compound & space group & functional & spin moment of Ni [μB] \\
\hline
Ba$_3$NiTa$_2$O$_9$ (barium nickel tantalate) & No. 164 & HSE & 1.75 \\